DFT results

Pd13Ag3 (Amm2) | r2SCAN meta-GGA | unit cell volume (32 atoms) 490.9 Å³
BaIrPb (P4/nmm, tetragonal) | r2SCAN meta-GGA | unit cell volume (Z = 2) 177.7 Å³
Mo2B2TeSe5 (P3m1) | r²SCAN+D4 | unit cell volume 199.1 Å³ | number of formula units Z 1
tantalum (Im-3m, cubic) | GGA-PBE | unit cell volume (2 atoms) 36.65 Å³
Cu2GeSc2Sn (P3m1, trigonal) | PET-OMAD-S (machine-learned potential) | unit cell volume (6 atoms) 103.1 Å³
HfNb2B2C (Cmmm) | r2SCAN meta-GGA | unit cell volume (12 atoms) 143.5 Å³
N2Ti3Zn (P63/mmc, hexagonal) | HISS | unit cell volume (12 atoms) 140.1 Å³
AlGeO3 (P-31m, trigonal) | r2SCAN meta-GGA | unit cell volume 116.5 Å³ | number of formula units Z 2